r2SCAN gives PbCrPa2O8 (Cmmm) a conventional cell volume of 339.6 Å³ and a number of formula units Z of 2.
PET-MAD-S 1.6+D3(BJ) (machine-learned potential) gives FrCsPtH2 (P4/nmm) a conventional cell volume of 261.8 Å³ and a number of atoms in the cell of 10.
r2SCAN gives ZnGeO2 (Pca21) a conventional cell volume of 229.1 Å³ and a number of atoms in the cell of 16.
r2SCAN+U predicts that CoSb2O6 (P-31m) has a conventional cell volume (9 atoms) of 104.7 Å³.
SevenNet-l3i5 (machine-learned potential) gives Zn7Se6Te (R3m) a conventional cell volume (hexagonal axes) of 1028 Å³ and a number of formula units Z of 3.
r2SCAN gives Sc4Zn2GaAl (R-3m) a conventional cell volume (hexagonal axes) of 448.3 Å³ and a number of formula units Z of 3.
r2SCAN+rVV10 gives Y2GeI2 (R-3m) a conventional cell volume (hexagonal axes) of 486.6 Å³ and a number of atoms in the cell of 15.
PET-OMAD-S (machine-learned potential) gives CsRbPtCl3Br3 (R3m) a conventional cell volume (hexagonal axes) of 826.5 Å³, a number of atoms in the cell of 27 and a volume per atom of 30.61 Å³.
r2SCAN gives SrHg (Pm-3m) a conventional cell volume of 62.79 Å³ and a number of atoms in the cell of 2.
r2SCAN predicts that ZrSbSe (Pnma) has a conventional cell volume of 269.9 Å³, a number of atoms in the cell of 12 and a volume per atom of 22.49 Å³.
PBE predicts that Hf3AuN (Pm-3m) has a conventional cell volume of 85.80 Å³ and a number of formula units Z of 1.
LDA gives Rb3O4F (I4/mmm) a conventional cell volume of 295.7 Å³ and a number of atoms in the cell of 16.
r2SCAN gives ScGe (P21/m) a conventional cell volume (4 atoms) of 76.40 Å³.
PET-MAD-S 1.6 (machine-learned potential) predicts that MgO has a conventional cell volume (8 atoms) of 74.23 Å³ and a volume per atom of 9.278 Å³.
r2SCAN predicts that TiIrSn (F-43m) has a conventional cell volume (12 atoms) of 235.1 Å³ and a volume per atom of 19.59 Å³.
PBEsol predicts that CoCuAl2 (Fm-3m) has a conventional cell volume of 192.4 Å³, a number of atoms in the cell of 16 and a volume per atom of 12.03 Å³.